Calculated properties

compound  symmetry  method  remark  mixing energy relative to KAlS2 and KGaS2 in the C2/c structure [meV/atom]
GaAlK2S4  #5  HSE06  doubtful: it includes the strain energy of another functional's geometry  1.801